BaZn2Sb2 [Pnma], (010) surface plane, t_film = 4.5 Å by LDA (remark: doubtful: it includes the strain energy of another functional's geometry) -> E_surf 0.69 J m⁻²
C30H32Cl2Cu2N6O2S2 [C2/m] by r2SCAN+rVV10 -> second-order elastic constant C46 -2.9 GPa